At the the Bethe-Salpeter equation (on r²SCAN's bands, from HSE06's gap) level, lithium hexafluoroarsenate (R-3) (gap: HSE06) shows an energy of the lowest optically active exciton (with E$_{g}$ from HSE06) of 5.59 eV.